First-principles data

According to a thermal average over PBEsol's bands (fitted to HSE06's), Ho2 O5 Pd1 Ra1 (P4/mbm, tetragonal) has an electrons' conductivity mass on HSE06's bands of 2.948 mₑ.

According to a thermal average over PBEsol's bands (fitted to HSE06's), Sc2 Se2 Te1 (Immm, orthorhombic) has an electrons' conductivity mass on HSE06's bands of 0.437 mₑ.